Calculated properties

GeSbTe₂I in R3̄m, rhombohedral / r²SCAN+rVV10 / barrier to sliding 1.33 meV/Å² / barrier to sliding, at the harder gap if there are two 2.23 meV/Å²
In₃LaS₆ in P2₁/m, monoclinic / DD-r²SCANH with spin-orbit coupling / excess of the least direct gap over the band gap by DD-r2SCANH 0.04 eV
Sc₃AsTe₂ in C2/m, monoclinic / r2SCAN / share of the positive part of the expansion at 300 K that modes with a negative Grüneisen parameter cancel, by r2SCAN 0.00 % / mean linear thermal expansion at 300 K in the full quasi-harmonic approximation by r2SCAN 13.0 10⁻⁶/K
YLi₃S₃ in R3̄, rhombohedral / r2SCAN / energy above hull 20 meV/atom / cohesive energy 4.37 eV/atom / density 2.53 g/cm³